Simulation summary

formula & space group & method & result \\
\hline
Sr₅Au₄Sn & P4/mmm & DFT-r2SCAN & nearest-neighbour bond length d(Sr–Au) 3.28 angstrom; nearest-neighbour bond length d(Sr–Sn) 3.48 angstrom \\
Sc2SnSe & Pmmn & DFT-r2SCAN & nearest-neighbour bond length d(Sc–Se) 2.74 angstrom; nearest-neighbour bond length d(Sc–Sn) 2.88 angstrom \\
La₃AuGa₂ & P4/mmm & DFT-r2SCAN & nearest-neighbour bond length d(La–Ga) 3.25 angstrom; nearest-neighbour bond length d(La–Au) 3.27 angstrom \\
CaAl₂O(BO₃)₂ & R3̄c & DFT-r2SCAN & nearest-neighbour bond length d(B–O) 1.37 angstrom; nearest-neighbour bond length d(Al–O) 1.68 angstrom; nearest-neighbour bond length d(Ca–O) 2.38 angstrom \\
Ca₂Fe₃B₅ & C2 & DFT-r2SCAN & first-neighbor distance r(B–B) 1.63 angstrom; nearest-neighbour bond length d(Fe–B) 1.84 angstrom; nearest-neighbour bond length d(Ca–B) 2.56 angstrom \\
K₃Pb₂NpSe₆ & C2/m & r2SCAN+rVV10 & nearest-neighbour bond length d(Np–Se) 2.82 angstrom; nearest-neighbour bond length d(Pb–Se) 3.03 angstrom; nearest-neighbour bond length d(K–Se) 3.25 angstrom \\
PrPoCl & P4/nmm & r2SCAN+rVV10 & nearest-neighbour bond length d(Pr–Cl) 2.99 angstrom; nearest-neighbour bond length d(Pr–Po) 3.38 angstrom \\
Na₂TlLaF₈ & Pmmm & DFT-r2SCAN & nearest-neighbour bond length d(Tl–F) 2.26 angstrom; nearest-neighbour bond length d(Na–F) 2.36 angstrom; nearest-neighbour bond length d(La–F) 2.39 angstrom \\
Sr₂FePtO₆ & C2/m & r2SCAN+U & nearest-neighbour bond length d(Fe–O) 1.98 angstrom; nearest-neighbour bond length d(Pt–O) 1.98 angstrom; nearest-neighbour bond length d(Sr–O) 2.52 angstrom \\
Ta₄MoCr & P4/mmm & DFT-r2SCAN & nearest-neighbour bond length d(Ta–Cr) 2.70 angstrom; nearest-neighbour bond length d(Ta–Mo) 2.75 angstrom \\
Ba₄CeTh₃As₈ & R3̄m & r2SCAN+rVV10 & nearest-neighbour bond length d(Ce–As) 2.98 angstrom; nearest-neighbour bond length d(Th–As) 3.00 angstrom; nearest-neighbour bond length d(Ba–As) 3.32 angstrom \\
Ba₃La₂PuTe₆ & C2/m & r2SCAN+rVV10 & nearest-neighbour bond length d(Pu–Te) 3.23 angstrom; nearest-neighbour bond length d(La–Te) 3.25 angstrom; nearest-neighbour bond length d(Ba–Te) 3.44 angstrom \\
TlAgUS₃ & Cmcm & r2SCAN+rVV10 & nearest-neighbour bond length d(Ag–S) 2.47 angstrom; nearest-neighbour bond length d(U–S) 2.72 angstrom; nearest-neighbour bond length d(Tl–S) 3.14 angstrom \\
Ca2Mn2Si2C & C2/m & DFT-r2SCAN & nearest-neighbour bond length d(Mn–C) 1.84 angstrom; nearest-neighbour bond length d(Mn–Si) 2.42 angstrom; nearest-neighbour bond length d(Ca–C) 2.67 angstrom \\
AgTe₂ & Pa3̄ & r2SCAN+rVV10 & first-neighbor distance r(Te–Te) 2.72 angstrom; nearest-neighbour bond length d(Ag–Te) 2.91 angstrom \\
W₃Te₂Se₂S₂ & P3m1 & r2SCAN+rVV10 & nearest-neighbour bond length d(W–S) 2.44 angstrom; nearest-neighbour bond length d(W–Se) 2.54 angstrom; nearest-neighbour bond length d(W–Te) 2.69 angstrom \\
Mn₃Cm₂Sb₃O₁₄ & C2/m & r2SCAN+U & nearest-neighbour bond length d(Sb–O) 1.92 angstrom; nearest-neighbour bond length d(Mn–O) 1.95 angstrom; nearest-neighbour distance d(Cm–O) 2.34 angstrom \\
CaPd₄GaSn₂ & R3̄m & DFT-r2SCAN & nearest-neighbour bond length d(Pd–Ga) 2.46 angstrom; nearest-neighbour bond length d(Pd–Sn) 2.63 angstrom; nearest-neighbour bond length d(Ca–Pd) 3.19 angstrom \\
BaCeAu₂Sn₂ & P3̄m1 & DFT-r2SCAN & nearest-neighbour bond length d(Au–Sn) 2.79 angstrom; nearest-neighbour bond length d(Ce–Au) 3.25 angstrom; nearest-neighbour bond length d(Ba–Sn) 3.70 angstrom \\
CsNpAu2Sb2 & P-3m1 & r2SCAN+rVV10 & nearest-neighbour bond length d(Au–Sb) 2.72 angstrom; nearest-neighbour bond length d(Np–Au) 3.20 angstrom; nearest-neighbour bond length d(Cs–Sb) 3.88 angstrom \\
LiThPt & P4/nmm & DFT-r2SCAN & first-neighbor distance r(Li–Li) 2.87 angstrom; nearest-neighbour bond length d(Th–Pt) 2.89 angstrom \\
ZrFe₂Zn₂₀ & Fd3̄m & DFT-r2SCAN & nearest-neighbour bond length d(Fe–Zn) 2.44 angstrom; first-neighbor distance r(Zn–Zn) 2.55 angstrom; nearest-neighbour bond length d(Zr–Zn) 2.98 angstrom \\
TmPtGe & Pnma & DFT-r2SCAN & nearest-neighbour bond length d(Pt–Ge) 2.52 angstrom; nearest-neighbour bond length d(Tm–Pt) 2.96 angstrom \\
Th(AsO₄)F & C2/m & DFT-r2SCAN & nearest-neighbour bond length d(As–O) 1.66 angstrom; nearest-neighbour bond length d(Th–O) 2.28 angstrom; nearest-neighbour bond length d(Th–F) 2.36 angstrom \\